tetragonal BeZnSi2P4 in I-4, temperature: 300, grain: 20, mass of: P, mass: 74.9 by Boltzmann equation in r²SCAN, with P's mass set to 74.9 → mean phonon thermal conductivity κph for 20 nm grains at room temperature from the Boltzmann transport equation with r2SCAN force constants and an altered mass for one atomic species 5.18 W/(m·K)